Computed values

## monoclinic Ca3 Fe2 Hg5 O10 in Cm, No. 8
r²SCAN+U results
ρ: 7.32 g/cc
energy relative to competing phases: 81 meV per atom

## monoclinic Hf1 N1 Na1 O1 in P2₁/m, No. 11
DFT (r2SCAN) results
ρ: 7.63 g/cc
E_coh: 5.98 eV/atom